Simulation summary

[r2SCAN meta-GGA] Ti8N7 (space group P4332): computed band gap = 0.00 eV
[HSE06 hybrid DFT] Pd₅Pt (space group P6̄2m): computed band gap = 0.00 eV
[HSE06 hybrid DFT] Ti₂GeO₆(001) surface (space group P4₂/mnm), film 13.2 angstroms in thickness: computed band gap = 3.04 eV
[HSE06 hybrid DFT] Cs₂Ho₂HfTe₆ (space group C2/m) (remark: 4f levels left out): computed band gap = 1.44 eV
[HSE06 hybrid DFT] Fr₂NbOCl₅ (space group I4mm): computed band gap = 3.35 eV
[r2SCAN+rVV10] Au₂SiTe₃ (space group P1̄), nonmagnetic calculation: computed band gap = 0.07 eV
[HSE06 hybrid DFT] Hf2SiO (space group P63/mmc), +1.5% biaxial strain in the (0001) plane: computed band gap = 0.00 eV
[DD-r2SCANH with spin-orbit coupling] Y₃CuGeSe₇ (space group P6₃): computed band gap = 2.08 eV
[r2SCAN+D3(BJ)] TiSn₂TaS₈ (space group P2/m), two-dimensional crystal, 2-layer-thick film: computed band gap = 0.00 eV
[BEEF-vdW] TiCu₂Al₅ (space group I4/mmm): computed band gap = 0.00 eV
[HISS] La5ScIn2N2 (space group I4/mmm): computed band gap = 0.00 eV
[HSE06 hybrid DFT] CaMgW₂N₄ (space group P3̄m1): computed band gap = 1.12 eV
[r2SCAN+rVV10] CrTaSe4 (space group P2/m): computed band gap = 0.00 eV
[HSE06 hybrid DFT] Cr4SiSe8 (space group F-43m): computed band gap = 0.76 eV
[DFT (PBEsol)] tetragonal lead titanium oxide, -1% strain applied along the [100] axis: computed band gap = 1.71 eV
[SOGGA] WRhCu₄ (space group F4̄3m): computed band gap = 0.00 eV
[DD-r2SCANH] Cs2CdH4 (space group I4/mmm): computed band gap = 3.56 eV
[r2SCAN+U] CaLa2VO6 (space group P21/c): computed band gap = 1.14 eV
[DD-PBE0] Cu₃TaSSe₃ (space group R3m): computed band gap = 2.61 eV
[B1WC] WSTe (space group P-3m1), +2.4% biaxial strain in the (0001) plane, other dimensions held: computed band gap = 0.87 eV
[HSE06 hybrid DFT] Sr2CePaN4 (space group P2/m): computed band gap = 0.30 eV
[r2SCANh] SiSn (space group Pnnm): computed band gap = 1.10 eV
[optPBE-vdW] MoBr4 (space group C2/m), +1.6% uniaxial strain along [001]: computed band gap = 0.00 eV
[r2SCAN+U] Sr₅Ca₃Mn₆Fe₂O₂₄ (space group Pm): computed band gap = 0.00 eV